Simulation summary

Within r²SCAN, FeNi7 (111) (Fm-3m) is found to have a r2SCAN-calculated fluorine adsorption energy ΔE_F of -0.748 eV.